Calculated properties

a (110)-oriented monoclinic indium germanate surface (10.5 Å thick layer) was studied in DFT (PBEsol), where its theoretical energy gap equals 1.67 eV. In the lab, bulk In2Ge2O7 (C2/m) shows a band gap of 4.43 eV. GeSiC2 (P-4m2) (+1% uniaxial strain along [001]) was studied in GW (G0W0@PBE), where its theoretical lowest direct bandgap equals 2.610 eV. Ba₃Ge₂ (P4₃2₁2) was studied in PBE+D3(BJ) (remark: doubtful), where its m_h* (harmonic average over directions) equals 0.904 m₀. Within r²SCAN+rVV10, Rb₄MgP₂ (R3̄m) is found to have a ρ_calc of 2.52 g/cm³, an energy above the convex hull of competing phases of 79 meV/atom and a cohesive energy E_c of 2.18 eV atom⁻¹. Within RPBE, β-lithium aluminide (Fd3̄m) (at p = 15 GPa) (remark: doubtful) is found to have a near-Fermi-level density of states (DOS, window half-width ≈ 0.2 eV) of 0.151 states/eV per atom. Cs2NaTaS4 (Fddd) was studied in HSE06 hybrid DFT, where its net magnetic moment μ equals 0.00 μB/atom. K₂PbSnO₃ (R3) was studied in r2SCAN meta-GGA, where its ρ_calc equals 4.88 g/cm³ and its energy above the convex hull of competing phases equals 41 meV/atom. Within r2SCAN meta-GGA, CePtGe (I4₁md) is found to have a formation energy from the elements of -1.14 eV atom⁻¹. Within r²SCAN+rVV10, AgTi2VSe6 (P312) is found to have a formation energy from the elements of -1.03 eV atom⁻¹. Within DFT (PBE), NiAgCu2 (I4/mmm) is found to have a ⟨v_F⟩ of 5.876 10⁵ m/s. Ti₃W₃Al₂ (R32) was studied in EAM (force field) (remark: without LO-TO splitting), where its highest phonon wavenumber at q = 0 (without LO–TO splitting) equals 361 1/cm. zinc hydroxyfluoride (Pnma) was studied in HSE06 hybrid DFT, where its theoretical energy gap equals 4.82 eV. When Zn(OH)F (Pna21) is measured, the optical gap is 3.6 eV (298 K, direct transition assumed in Tauc analysis, UV-Vis Tauc plot). Within r²SCAN+U, LiFe₃O₄ (P1̄) is found to have a net magnetic moment μ of 0.62 μB/atom. Mg₂NiMn₃O₈ (P1̄) was studied in r2SCAN meta-GGA, where its mean atomic volume equals 10.4 Å³ per atom. Within HSE06 hybrid DFT, Hg₂Nb₂O₆Se (C2) is found to have a theoretical minimum vertical gap between the valence and conduction bands of 3.20 eV and a theoretical fundamental gap including spin–orbit effects of 3.03 eV. Within r2SCAN meta-GGA, Li₄MnO₃ (Imm2) is found to have a ρ_calc of 2.71 g/cm³, an energy above the convex hull of competing phases of 142 meV/atom and a cohesive energy E_c of 4.09 eV atom⁻¹. Within r²SCAN+rVV10, RhTeCl (C2/m) is found to have a lowest Γ-point optical vibrational wavenumber of 84 1/cm and a max. Gamma-point phonon frequency (incl. LO/TO splitting) of 258 1/cm. Within PBE0, LaBiMn₂O₆ (R3) is found to have a theoretical energy gap of 2.20 eV. Within DFT (PBE), Cs₃SbBr₆ (Fm3̄m) is found to have a mean atomic volume of 48.4 Å³ per atom. Within r²SCAN+D4, Si₂H₆Cl (P1) is found to have a theoretical energy gap of 3.14 eV. Within MACE-MPA-0 (machine-learned potential), Ni₂SnBi (P6̄m2) (SL with (m, n) = (1, 1)) is found to have a formation energy from the elements of -0.12 eV atom⁻¹. Within r²SCAN+U, Ba₃Gd₂WO₉ (P3̄m1) is found to have a ρ_calc of 7.30 g/cm³. Within r2SCAN meta-GGA, gallium phosphate (I4̄) is found to have a ρ_calc of 3.07 g/cm³, an energy above the convex hull of competing phases of 7 meV/atom and a cohesive energy E_c of 5.24 eV atom⁻¹. As measured, GaPO4 (P3121) has a density of 3570 kg/m³. monoclinic potassium hexabromotellurate was studied in HSEsol, where its net magnetic moment μ equals 0.00 μB/atom.